## Hg3SiS2F6 (space group P-3m1)
HSE06 results
optical permittivity ε<sub>opt</sub>: 3.59
n: 1.90
refractive index anisotropy (Δn): 0.294
reflectance in the transparent region below the gap: 0.096
electronic polarisability: 22.5 Å³ per formula unit

## Li5CuO4 (space group C2/m), -1.5% biaxial strain in the (100) plane
MACE-MPA-0 (machine-learned potential) results
softest optical mode frequency at q = 0 (negative if unstable): 242.4 cm⁻¹

## SnCd<sub>3</sub>S<sub>3</sub>Te (space group R3m), on the lattice of Cd3ZnS3Te
HSE06 results
softest optical mode frequency at q = 0 (negative if unstable): 43.77 cm⁻¹

## intermetallic Ba<sub>2</sub>AgZn (space group Amm2)
r²SCAN results
remark: metallic, and in good metals electrons carry most of the heat
ratio of bulk modulus to shear modulus: 3.25
longitudinal sound velocity: 2.35 km/s
transverse wave speed c<sub>T</sub>: 1.10 km/s
average speed of sound: 1.23 km/s
T<sub>D</sub>: 111 K
glass limit of κ<sub>lat</sub>: 0.23 W/m·K

## intermetallic ZrAu<sub>4</sub> (space group I4/m)
r²SCAN results
plasma frequency: 3.72 eV
RMS Fermi velocity: 5.70 ×10⁵ m/s
ρλ: 22.2 ×10⁻¹⁶ Ω m²
minimum plasma frequency: 3.26 eV
maximum plasma energy ħω_p: 4.49 eV
ρ × λ (best axis): 15.5 ×10⁻¹⁶ Ω m²

## OsO<sub>2</sub>F<sub>3</sub> (space group Pc)
r2SCAN+rVV10 results
conduction-band effective mass: 21.00 mₑ

## MoO2-type TcO<sub>2</sub>
r²SCAN results
remark: The state that began with all its spins parallel has moments of quite other sizes, and lies 119 meV per spin above this order in r2SCAN, which is far less than in the model. So its spins don't follow the model, and none of these values can be relied on
average technetium spin moment with its induced spin polarisation included: 1.92 μ_B

## RuPt2CoGe2 (space group P-6m2)
HSE06 results
DOS within ~0.2 eV of E<sub>F</sub>: 0.609 states/eV per atom

## YGe (010) [Cmcm]/Au (111) [Fm-3m]
r2SCAN+rVV10 results
work of separation (WoS): 2.34 J/m2
closest atomic contact across the interface: 2.71 Å
work function of YGe minus that of Au: -2.53 eV

## Pd<sub>6</sub>SiSb (space group Pmc2<sub>1</sub>)
r²SCAN results
compression modulus: 141 GPa

## NH<sub>4</sub>CuPO<sub>4</sub>·H<sub>2</sub>O (space group P2<sub>1</sub>/c)
r2SCAN+U+rVV10 results
energy above the convex hull: 0.0 meV per atom
mass per unit volume: 2.76 g/cm3

## Sr<sub>2</sub>MgF<sub>6</sub> (strontium magnesium fluoride) (space group P2<sub>1</sub>/c)
r²SCAN results
ratio of bulk modulus to shear modulus: 1.80
longitudinal sound velocity: 4.41 km/s
transverse wave speed c<sub>T</sub>: 2.49 km/s
average speed of sound: 2.77 km/s
T<sub>D</sub>: 337 K
glass limit of κ<sub>lat</sub>: 0.87 W/m·K

## LiAuH<sub>2</sub> (lithium gold hydride) (space group R-3m)
optB88-vdW results
softest optical mode frequency at q = 0 (negative if unstable): 231.8 cm⁻¹

## intermetallic LuNiGa<sub>2</sub> (space group Cmcm)
r²SCAN results
Re(ε) at 633 nm: -3.2
imaginary permittivity ε″ at 633 nm: 25

## V<sub>2</sub>O<sub>3</sub>F (space group Cmcm)
r2SCAN+U shifted to the HSE06 gap results
calculated excess of the optical onset over the energy gap: 0.08 eV
photon energy at which the direct absorption coefficient reaches 10 μm⁻¹: 2.24 eV
direct optical absorption coefficient α at λ = 589 nm: 1.8 per μm
photovoltaic efficiency limit of a 0.5 μm film from direct optical transitions: 20.1 %

## VCr4Al (space group F-43m)
r²SCAN results
calculated energy band gap: 0.00 eV

## ScMo2Al4 (space group I4/mmm)
r²SCAN results
E<sub>f</sub>: -0.40 eV/atom

## NiSb (10-10) [P6<sub>3</sub>/mmc] on top of YCuO<sub>2</sub> (10-10) [P6<sub>3</sub>/mmc], fit 2
r2SCAN+rVV10 with HSE06 band edges results
remark: this method failed a lab check: a barrier's change between two metals on one substrate
Schottky barrier to the conduction band: 2.53 eV
Schottky barrier to the valence band: 1.40 eV

## CaMg9Ni3 (space group C2/m)
r²SCAN results
free-carrier plasma energy without interband screening: 4.46 eV
lowest unscreened intraband plasma energy over electric-field directions: 4.00 eV
lowest plasmon energy: 11.44 eV
Q<sub>LSP</sub> (−ε′/ε″) at 633 nm: 0.51
solar-weighted absorptance of an optically thick sample: 28 %
visible light transmittance of a 10 nm film: 21 %

## NiAs-type SnCu (space group P63/mmc), +1.5% shear strain between [0001] and [11-20]
rMS-RPBEl results
DOS within ~0.2 eV of E<sub>F</sub>: 0.327 states/eV per atom
average v<sub>F</sub>: 11.64 10⁵ m/s
E(ε) − E(0): 0.636 meV per atom
σ<sub>shear</sub>: 0.763 GPa

## intermetallic MoIn<sub>4</sub> (space group Im-3m)
r²SCAN results
per-atom electron population of the occupied Mo(4d) states: 5.7
molybdenum 4d band centre (filled states only, Fermi level at zero): -1.36 eV
per-atom electron population of the occupied In(5s) states: 1.1
indium 5s band centre (filled states only, Fermi level at zero): -5.02 eV
per-atom electron population of the occupied In(5p) states: 1.8
indium 5p band centre (filled states only, Fermi level at zero): -2.45 eV

## Nb<sub>4</sub>InTe<sub>4</sub>Se<sub>4</sub> (space group R3m)
r2SCAN+rVV10 results
basal-plane hole effective mass: 8.0 mₑ
effective mass of holes in the c direction: 4.4 mₑ

## Sn<sub>2</sub>HgSbAs (space group Imma)
r2SCAN+rVV10 results
E<sub>f</sub>: 0.04 eV/atom

## TiPtSi (titanium platinum silicide) (space group P6<sub>3</sub>mc), neutral point defect Ti<sub>Si</sub>, 36-atom cell
HSE06 results
DOS within ~0.4 eV of E<sub>F</sub>: 0.303 states/eV per atom